- Nd2W3O12 (C2/c): DFT (r2SCAN) (remark: 4f levels left out) energy above hull (E_hull) 0.0 meV per atom, density 6.91 g/cm^3, formation enthalpy with spin-orbit coupling -2.821 eV per atom [experiment: density = 7030 kg/m³, formation enthalpy = -4580.6 kJ/mol]
- Pt₅ZnAs (#123): DFT (r2SCAN) ΔH_f -0.4 eV per atom
- ScAu4Al (F-43m): hybrid DFT (HSE06) near-Fermi-level density of states (DOS, window half-width ≈ 0.2 eV) 0.157 states/eV per atom, Voigt–Reuss–Hill shear modulus 38.95 GPa, Young's modulus (Voigt–Reuss–Hill average) 106.1 GPa, single-crystal elastic constant C11 160.9 GPa, single-crystal elastic constant C12 112.0 GPa, single-crystal elastic constant C44 53.23 GPa
- LiPm₂OsO₆ (#14): DFT (r2SCAN) electron mass 21° off the [101] direction 2.4 m₀, conduction-band effective mass along b 4.2 m₀, electron mass 14° off the [101̄] direction 5.6 m₀
- AlTi7N8 (Fm-3m): DFT (r2SCAN) single-crystal elastic constant C11 596 GPa, single-crystal elastic constant C12 142 GPa, single-crystal elastic constant C44 174 GPa
- Sr₃Nb₂O₈ (#166): r2SCANh calculated minimum direct band gap 5.82 eV, density 4.72 g/cm^3, energy relative to the most stable decomposition products 65 meV per atom
- Ba₂HfS₄ (#139), n-type carriers: r2SCAN+SOC Seebeck coefficient α for a doping density of 1e+18/cm³ at 600 K -510 μV/K, Seebeck coefficient α for a doping density of 1e+19/cm³ at 600 K -312 μV/K, Seebeck coefficient α for a doping density of 1e+20/cm³ at 600 K -119 μV/K
- La₂Ir₂Si (#15): DFT (r2SCAN) 450 nm reflectance 48 %, 550 nm reflectance 47 %, 633 nm reflectance 50 %, 650 nm reflectance 51 %
- ZrMo₂ on a Si (110) substrate: r2SCAN with HSE06 band edges (remark: this method failed its lab check) n-type Schottky barrier height 0.33 eV, p-type Schottky barrier height 0.79 eV
- Lu3Sc (P63/mmc): DFT (r2SCAN) magnetic moment 0.6 μB/atom
- Fm-3m KI(100) on Pnma SrCaSn(100): r2SCAN+rVV10 ideal work of separation (W_sep) 0.504 J m-2, smallest cross-interface atomic separation 3.18 angstrom, interface dipole Δ 0.261 eV
- BaMnTaN₃ (#70): DFT (r2SCAN) mean atomic volume 15 Å3/atom
- RhCuZnGa (#216): DFT (r2SCAN) interband imaginary permittivity ε″ at 3 eV 5.9, interband imaginary permittivity ε″ at 5 eV 10
- TiSnNbS₆ (#8): rVV10 near-Fermi-level density of states (DOS, window half-width ≈ 0.4 eV) 0.368 states/eV per atom
- Sr₇Mn₄O₁₃ (#14): r2SCAN+U mean atoms-in-molecules (AIM) basin volume for Sr 16.5 Å³, mean atoms-in-molecules (AIM) basin volume for Mn 9.5 Å³, mean atoms-in-molecules (AIM) basin volume for O 14.2 Å³
- LaGaSe₂ (#8): r2SCAN+rVV10 and r2SCAN longitudinal piezoelectric e constant maximised over direction 0.40 C m⁻², max. longitudinal piezo coefficient d 4.1 pC/N, highest shear-mode piezoelectric charge coefficient 8.4 pC/N, hydrostatic piezoelectric strain coefficient (magnitude) 0.8 pC/N, highest longitudinal piezoelectric coefficient g 26.4 mV m/N, maximum piezoelectric coupling k² for the thickness mode 0.7 %
- Li4PaPu3S8 (R-3m): DFT (r2SCAN) ΔH_f -1.9 eV per atom
- Rb4GeWSe6 (P1): r2SCAN+rVV10 average QTAIM charge of Rb 0.81 e, average QTAIM charge of Ge 0.77 e, average QTAIM charge of W 1.28 e, average QTAIM charge of Se -0.89 e
- Bi₄As₄O₁₁S (#7): r2SCAN+D4 calculated minimum direct band gap 2.82 eV
- MgCd4O5 (I4/m), holes: HSE06+SOC Seebeck coefficient α for a doping density of 1e+18/cm³ at 900 K 826 μV/K, Seebeck coefficient α for a doping density of 1e+19/cm³ at 900 K 640 μV/K, Seebeck coefficient α for a doping density of 1e+20/cm³ at 900 K 442 μV/K, Seebeck coefficient α for a doping density of 1e+21/cm³ at 900 K 244 μV/K
- YPdZn (#62): DFT (r2SCAN) ρ_a(300 K) 26 μΩ-cm, 300 K resistivity in the b direction 18 μΩ-cm, c-axis resistivity at 300 K 64 μΩ-cm
- β-BaCu₄S₃, Pm_Cu defect, Wyckoff position 8f (0, 0.09, 0.52), at the chemical potential limit most favorable to the defect: r2SCAN with HSE06 band edges (remark: further charges may be stable; The perfect crystal gains by a distortion that a defect or a carrier set off in another calculation, so it is probably unstable at 0 K, and these numbers are for the undistorted form) formation energy at the VBM for charge state +2 1.03 eV, formation energy at the VBM for charge state +1 1.87 eV, formation energy at the VBM for charge state 0 2.75 eV
- La₈Au₂In (#12): DFT (r2SCAN) mean atomic volume 33 Å3/atom
- CsTl(NO3)2 (C2/c): DFT (r2SCAN) EFG V_zz (N) -0.26 ×10²¹ V/m², EFG asymmetry parameter η at the N site 0.65, magnitude of e²qQ/h at the N site 0.129 MHz, position of the highest-frequency peak in the nitrogen NQR spectrum 0.118 MHz
- Y2RhZn (P4/mmm): DFT (r2SCAN) product of resistivity and electron mean free path along the least favourable axis 14.7 ×10⁻¹⁶ Ω m²
- BaPbCdO₂Cl₂ (#8): WC calculated bandgap 2.8 eV
- Ca2CoIrO6 (P-1): r2SCAN+U magnitude of e²qQ/h at the Co site 92.9 MHz, position of the highest-frequency peak in the cobalt NQR spectrum 19.7 MHz
- Fe2GaAl (I4/mmm): DFT (r2SCAN) average QTAIM charge of Fe -0.53 e, average QTAIM charge of Ga -0.35 e, average QTAIM charge of Al 1.42 e
- YSc₈ (#139): DFT (r2SCAN) hyperbolic bandwidth 0.00 eV, mean ε2 over 800–2500 nm (interband only, no Drude term) 27
- Y3Mg3IrCuAg (P-6): DFT (r2SCAN) minimum Mg–Cu interatomic distance 2.70 angstrom, minimum Y–Ir interatomic distance 2.90 angstrom, minimum Mg–Ag interatomic distance 2.94 angstrom
- MgAg2Au (P4/mmm): DFT (r2SCAN) mean atomic volume 17 Å3/atom
- amorphous Sn68Si19W13 oxide: DFT (r2SCAN) (remark: a learned potential made the glass) low-frequency dielectric constant 11.7